DFT results

Calculations on Nb2W2Mo intermetallic (space group Fmm2, no. 42) with rev-vdW-DF2 yield a theoretical band-gap energy of 0.00 eV.

With HSE06, we obtain for the lithium calcium cobalt hydride LiCaCoH6 (space group F-43m, no. 216) a theoretical band-gap energy of 4.49 eV.